Computed values

| compound | method | remark | vibrational entropy at 300 K [k_B per atom] | zero-point energy [meV/atom] |
|---|---|---|---|---|
| amorphous Sn42In37Zn21 oxide | r2SCAN+rVV10 | a learned potential made the glass | 2.57 | 63.8 |
| non-crystalline Sn0.56In0.44O1.78 | r2SCAN+rVV10 | a learned potential made the glass | 2.49 | 65.5 |
| a-W0.76La0.24 | r2SCAN meta-GGA | a learned potential made the glass; the alloy has partly unmixed | 5.10 | 21.8 |
| non-crystalline Y0.53Lu0.27Hf0.2O1.6 | r2SCAN+rVV10 | a learned potential made the glass | 2.67 | 59.6 |
| non-crystalline Ge0.23Te0.66Se0.11 | r2SCAN+rVV10 | a learned potential made the glass | 5.68 | 20.7 |
| non-crystalline In0.91Sn0.09O1.54 | r2SCAN+rVV10 | a learned potential made the glass | 2.68 | 60.5 |
| non-crystalline Sn0.7Zn0.3O1.7 | r2SCAN+rVV10 | a learned potential made the glass | 2.47 | 66.3 |
| non-crystalline Ge0.35Sb0.31Se0.25S0.09 | r2SCAN+rVV10 | a learned potential made the glass | 4.87 | 26.3 |
| a-Fe0.82Ga0.06B0.12 | r2SCAN meta-GGA | a learned potential made the glass | 3.22 | 43.9 |
| non-crystalline As0.17Sb0.24Te0.08Se0.51 | r2SCAN+rVV10 | a learned potential made the glass | 5.36 | 22.7 |
| non-crystalline Si–C–N–H (27 at.% Si, 33 at.% C, 13 at.% N and 27 at.% H, density 2.168 g/cm³) | r2SCAN+rVV10 | a learned potential made the glass | 1.082 | 161 |
| amorphous Zr59Y21Ti20 oxide | r2SCAN+rVV10 | a learned potential made the glass | 2.26 | 68.1 |